Crystal; Space group; System; Method; Minimum direct G0W0 band gap (HSE06 starting point) [eV]; Minimum direct gap minus fundamental gap (G0W0 on HSE06) [eV]
mercury zinc telluride HgZn3Te4; Pmn21; -; G0W0 from HSE06; 1.94; 0.00
Sb2Te3; R-3m; start: HSE06; G0W0 from HSE06; 0.26; 0.00